First-principles data

Pd3Hg7 (#229) was studied in r2SCAN meta-GGA, where its net magnetic moment equals 0.00 μB/formula unit.

MnRuSe2 (#115) was studied in r²SCAN+rVV10 (remark: doubtful; other calculations of this phase find no net moment), where its net magnetic moment equals 2.03 μB/formula unit.

CaYAlO4 (R3m) was studied in r2SCAN meta-GGA, where its net magnetic moment equals 0.00 μB/formula unit.

Within r2SCAN meta-GGA, anti-PbO-type cobalt(II) selenide is found to have a net magnetic moment of 0.00 μB/formula unit.